| Crystal | Space group | System | Theory | Maximum power factor divided by relaxation time at 300 K [×10¹⁰ W/(m K² s)] | Maximum power factor divided by relaxation time at 600 K [×10¹⁰ W/(m K² s)] | Maximum power factor divided by relaxation time at 900 K [×10¹⁰ W/(m K² s)] |
|---|---|---|---|---|---|---|
| BaHfSi3O9 | P-6c2 | conduction electrons | r2SCAN+SOC | 8.8 | 19 | 30 |
| Ba(H2PO2)2 | Ccce | conduction electrons | r2SCAN+SOC | 3.6 | 9.7 | 17 |